Computed values

* YAl(BO3)2 (P63/m, #176): DD-RSH-CAM with spin-orbit coupling calculated smallest vertical gap relative to the band gap Eg, both from DD-RSH-CAM 0.05 eV
* CaFeTeO6 (P312, #149): r²SCAN+U energy above the convex hull 33 meV per atom, crystallographic density Dx 4.65 g/cc, SOC-corrected formation energy -1.812 eV atom⁻¹